First-principles data

Compound  Method  Remark  Vibrational thermal conductivity κ_vib (300 K) [W/m-K]
amorphous Fe76B13Zr11  r2SCAN  a learned potential made the glass; this method failed its lab check  0.86
a-Fe₆₅Co₁₇Nb₁₃Zr₅  r2SCAN  a learned potential made the glass; some cells are partly ordered; this method failed its lab check  0.85